DFT results

According to HSE06, Cd3ZnSe4 (R3m) has a conventional cell volume (hexagonal axes) of 660.0 Å³ and a number of formula units Z of 3. According to r²SCAN, CdZnTe2 (P3m1) has a conventional cell volume of 127.3 Å³ and a number of formula units Z of 1. According to GGA-PBEsol, Te2MoO9 (P-3m1) has a conventional cell volume (Z = 1) of 162.1 Å³. At the r²SCAN level, Nb3Se4 (P63/m) shows a conventional cell volume (Z = 2) of 308.4 Å³. At the GGA-PBE level, Ba3Zr2S4Te3 (I4mm) shows a conventional cell volume (Z = 2) of 776.4 Å³. At the vdW-DF2 level, HfReSe3Te (P3m1) shows a conventional cell volume (6 atoms) of 166.1 Å³ and a volume per atom of 27.68 Å³. According to r²SCAN, Ti6Sn7O26 (P21) has a conventional cell volume (Z = 2) of 885.3 Å³. According to GGA-PBEsol, RuIrCo (P3m1) has a conventional cell volume of 38.26 Å³ and a number of atoms in the cell of 3. At the r2SCAN+rVV10 level, Sn5S4Cl2 (Pma2) shows a conventional cell volume of 634.9 Å³ and a number of formula units Z of 2. According to HSE06, In2GaAsP2 (I-4m2) has a conventional cell volume (12 atoms) of 296.3 Å³. At the r²SCAN level, tantalum pentoxide (Ta2O5) (Cm) shows a conventional cell volume of 539.9 Å³ and a number of atoms in the cell of 42. At the GGA-PBEsol level, Ag2Au2AsF (Fdd2) shows a conventional cell volume (Z = 8) of 857.9 Å³.